Simulation summary

Within r2SCAN, intermetallic Y3Au2In2 in Cmmm, orthorhombic is found to have a mean Bader charge (Y) of 1.57 e, a mean Bader charge (Au) of -1.27 e and a mean Bader charge (In) of -1.09 e.

Within r2SCAN, intermetallic La4FeIn in Immm, orthorhombic is found to have a field gradient Vzz (Fe) of -2.21 ×10²¹ V/m², a field gradient's asymmetry (Fe) of 0.86, a field gradient Vzz (In) of -3.35 ×10²¹ V/m², a field gradient's asymmetry (In) of 0.12, a quadrupole coupling size (In) of 62.6 MHz and a highest NQR line (In) of 10.4 MHz.

Fm-3m Cu(111) on Fm-3m NbN(100) was studied in r²SCAN+rVV10, where its work of separation equals 2.01 J/m², its shortest distance across equals 2.15 Å and its contact potential equals 1.62 eV.

Ti2Fe2IrPdAl2 in P-4m2, tetragonal was studied in r2SCAN, where its magnetic moment equals 0.00 μB per atom.

Within r²SCAN+rVV10 shifted to the HSE06 gap, C9H14N2O2S in P-1, triclinic is found to have a refractive index at long wavelengths of 1.77, an electronic permittivity of 3.12, a refractive index at 589 nm of 1.83, a birefringence at long wavelengths of 0.401, a birefringence at 589 nm of 0.503 and a Abbe number of 15.

Within r2SCAN, hexagonal La2O2S is found to have an electrons per atom (filled shells, S 3p) of 4.7 and a band centre from the valence band top (filled shells, S 3p) of -0.91 eV.

CuZn(OH)3Cl in P2_1/m, monoclinic was studied in r²SCAN+rVV10, where its rms displacement at 298 K (O, a) equals 0.096 Å, its rms displacement at 298 K (O, b) equals 0.097 Å, its rms displacement at 298 K (O, c) equals 0.114 Å, its rms displacement at 298 K (H, a) equals 0.185 Å, its rms displacement at 298 K (H, b) equals 0.187 Å and its rms displacement at 298 K (H, c) equals 0.132 Å.

Cu on Hf's site in Cu2HfTe2Se in C2/m was studied in r²SCAN with HSE06 band edges (remark: further charges may be stable), where its unpaired electrons (charge -1) equals 2, its unpaired electrons (charge -2) equals 1 and its unpaired electrons (charge -3) equals 0.00.